Computed values

With r²SCAN, we obtain for trigonal F6 Na1 Si1 Tl1 (No. 149) a nearest neighbours (Si–F) of 1.70 Å, a nearest neighbours (Na–F) of 2.28 Å and a nearest neighbours (Tl–F) of 2.80 Å.

Calculations on orthorhombic Cu1 F8 Hg2 Na1 (No. 65) with r²SCAN yield a nearest neighbours (Cu–F) of 1.90 Å, a nearest neighbours (Na–F) of 2.16 Å and a nearest neighbours (Hg–F) of 2.25 Å.